formula; space group; theory; result
monoclinic SnIn2BeAs2P2; C2; HISS+SOC; volume of the conventional unit cell (16 atoms) 375.1 Å³
CuGaSn; Fmmm; PBEsol; volume of the conventional unit cell (24 atoms) 423.6 Å³
monoclinic Y5Te5S2; C2/m; r2SCAN+rVV10; "volume of the conventional unit cell 692.4 Å³; number of atoms in the cell 24"
cubic TaBiBa2O6; -; SevenNet-0+D3(BJ) (machine-learned potential); "volume of the conventional unit cell 645.5 Å³; number of atoms in the cell 40"
MgRuGa; I4mm; PET-MAD-S 1.6 (machine-learned potential); "volume of the conventional unit cell (Z = 2) 91.65 Å³; volume per atom 15.27 Å³"
Al4PAsSb2; R3m; LDA; "volume of the conventional unit cell (hexagonal axes) 591.2 Å³; number of atoms in the cell 24"
Ho3Tb5Ni2Tl2; F-43m; PBE; "volume of the conventional unit cell 2511 Å³; number of formula units Z 8; volume per atom 26.16 Å³"
tetragonal Fe7Ba5KO16; I-4; r2SCAN+U; "volume of the conventional unit cell 2257 Å³; number of atoms in the cell 116"